Ta₆MoIr [I4/mmm] by r2SCAN meta-GGA → imaginary part of the dielectric constant due to interband transitions at 3 eV 20, imaginary part of the dielectric constant due to interband transitions at 5 eV 13
CaRhZn11 [C2/m] by r2SCAN meta-GGA → imaginary part of the dielectric constant due to interband transitions at 3 eV 13, imaginary part of the dielectric constant due to interband transitions at 5 eV 5.3
La₂Pd₄Zn₃In [P4̄m2] by r2SCAN meta-GGA → imaginary part of the dielectric constant due to interband transitions at 0.5 eV 107, imaginary part of the dielectric constant due to interband transitions at 0.75 eV 65, imaginary part of the dielectric constant due to interband transitions at 1 eV 39, imaginary part of the dielectric constant due to interband transitions at 1.25 eV 23, imaginary part of the dielectric constant due to interband transitions at 1.5 eV 17, imaginary part of the dielectric constant due to interband transitions at 2 eV 11
Sr₂Pt₃InSn₄ [P4̄m2] by r2SCAN meta-GGA → imaginary part of the dielectric constant due to interband transitions at 3 eV 8.9, imaginary part of the dielectric constant due to interband transitions at 5 eV 6.7